{"formula": "CdBe2STe2", "sg": "C222", "xc": "PET-OMAD-S (machine-learned potential)", "unit-cell volume (Z = 2) [Å³]": 247.8}
{"formula": "Sc-Ag-Zn-Al compound ScAgZnAl", "sg": "F-43m", "xc": "LDA", "volume of the conventional unit cell [Å³]": 255.7, "number of atoms in the cell": 16}